Simulation summary

Calculations on a zinc-on-vanadium antisite defect in α-Zn2V2O7 with hybrid DFT (HSE06) yield a double donor level (+1/+2) above E_v of 1.64 eV, a double donor level (+1/+2) below E_c of 2.39 eV, a donor level (0/+1) above E_v of 1.83 eV, a donor level (0/+1) below E_c of 2.21 eV, an acceptor level (−1/0) above E_v of 2.34 eV and an acceptor level (−1/0) below E_c of 1.70 eV.
With r²SCAN with HSE06 band edges, we obtain for fluorine incorporated on the oxygen sublattice in ordered Hf0.875Zr0.125O2 in #1 (Wyckoff site 1a, x = 0.19, y = 0.55, z = 0.4) a donor level (0/+1) above E_v of 5.07 eV and a donor level (0/+1) below E_c of 0.83 eV.
Calculations on gadolinium incorporated on the lithium sublattice in tetragonal LiBO2 with r²SCAN with HSE06 band edges (remark: 4f levels left out) yield a transition level (0/+2) above E_v of 6.36 eV, a transition level (0/+2) below E_c of 2.85 eV, an acceptor level (−1/0) above E_v of 7.70 eV, an acceptor level (−1/0) below E_c of 1.52 eV, a double acceptor level (−2/−1) above E_v of 8.24 eV and a double acceptor level (−2/−1) below E_c of 0.97 eV.
With DFT (r2SCAN), we obtain for the indium-zinc pair (In(Sn)–Zn(Sn)) in cassiterite (SnO2) a triple acceptor level (−3/−2) above E_v of 1.19 eV.
Calculations on Mg on Cu's site in BaCuScTe2Se in Cmcm with r²SCAN+rVV10 with HSE06 band edges (remark: further charges may be stable) yield a donor level (0/+1) above E_v of 1.00 eV and a donor level (0/+1) below E_c of 0.02 eV.
Calculations on nitrogen incorporated on the tellurium sublattice in Cu2Al2TeSe3 in #5 with hybrid DFT (HSE06) yield an acceptor level (−1/0) above E_v of 0.08 eV and an acceptor level (−1/0) below E_c of 2.01 eV.
Calculations on As vacancy in Sr2Zn2As3 in C2/m (site 4i at 0.43 0 0.38) with r²SCAN with HSE06 band edges yield a donor level (0/+1) above E_v of 0.48 eV, a donor level (0/+1) below E_c of 0.17 eV, an acceptor level (−1/0) above E_v of 0.54 eV and an acceptor level (−1/0) below E_c of 0.12 eV.
Calculations on the hydrogen interstitial in Nb2NiRuSn2 in #122 with r²SCAN with HSE06 band edges yield a donor level (0/+1) above E_v of 0.56 eV and a donor level (0/+1) below E_c of 0.01 eV.